Simulation summary

Within r2SCAN, zinc blende beryllium selenide [F4̄3m] is found to have a Be rms displacement ⟨u²⟩^(1/2) per Cartesian component at 0 K of 6.7 pm, a Be rms displacement ⟨u²⟩^(1/2) per Cartesian component at 300 K of 9.2 pm, a Se rms displacement ⟨u²⟩^(1/2) per Cartesian component at 0 K of 3.9 pm and a Se rms displacement ⟨u²⟩^(1/2) per Cartesian component at 300 K of 7.6 pm.

IrGe₂ [Fm3̄m] was studied in PBEsol, where its volume equals 17.2 Å3/atom.

Within r2SCAN with HSE06 band edges, an O self-interstitial (Oᵢ) in HZO [Cmmm] (under the most favorable growth conditions for the defect) is found to have a midgap formation energy of 1.44 eV.

Within r2SCAN, BaPd₂Si [R3̄m] is found to have a width of the energy range where the principal components of Re ε differ in sign of 0.88 eV and an average interband ε₂ between 800 and 2500 nm of 7.7.

Mobile holes (h⁺) in Ga₄Sb₃As [P4̄3m] was studied in HSE06+SOC, where its Seebeck coefficient at 300 K and a carrier concentration of 1e+18 cm⁻³ equals 390 μV/K, its Seebeck coefficient at 300 K and a carrier concentration of 1e+19 cm⁻³ equals 202 μV/K and its Seebeck coefficient at 300 K and a carrier concentration of 1e+20 cm⁻³ equals 69 μV/K.

CaVF₆ [C2/m] was studied in r2SCAN+U, where its site-projected magnetic moment of V equals 0.79 Bohr magnetons.

The (001) surface of ZrBi [P213] (8.6 Å film) was studied in PBEsol, where its work function Φ equals 3.93 eV.

Within r2SCAN+U, LiCo2F6 [P42nm] is found to have a minimum cobalt–fluorine bond distance d_min of 1.88 Å and a minimum lithium–fluorine bond distance d_min of 1.98 Å.

Within r2SCAN+rVV10, La₄PdTe₃ [Cmmm] is found to have a number of 5s electrons per tellurium atom in filled states of 1.6, a band center ε_5s − EF of occupied Te states of -11.94 eV, a number of 5p electrons per tellurium atom in filled states of 4.4 and a band center ε_5p − EF of occupied Te states of -3.71 eV.

Cs₄Ni₃F₁₀ [Cmce] (300 K) was studied in r2SCAN+U, where its frequency below which phonons contribute 50% of κL equals 34 cm^-1 and its frequency below which phonons contribute 90% of κL equals 179 cm^-1.

scandium(III) sulfide [R3̄c] was studied in r2SCAN, where its magnetization M equals 0.00 μB per atom.

A dilute substitutional O impurity at the P site (O_P) in NbVP [Pnma] was studied in r2SCAN (remark: with a chemical potential of -2.75 eV for the replaced atom), where its ΔH_sol (elemental solute reference) equals -2.08 eV.